First-principles data

Compound & Symmetry & System & Theory & max. long-lived d moment (PM state) [Bohr magnetons] & Maximum instantaneous local moment of a d shell [Bohr magnetons] \\
\hline
B2 NiMn & Pm-3m & +3% uniaxial strain along [001] & PBEsol+DMFT & 3.632 & 3.765 \\